Simulation summary

Compound; Space group; System; Method; Calculated band gap including spin-orbit coupling [eV]; Calculated smallest direct gap [eV]; Calculated bowing parameter b of the energy gap [eV]
BaSi0.375Ge0.625O3; P212121, #19; random alloy; hybrid DFT (HSE06); 5.66; 5.85; 0.73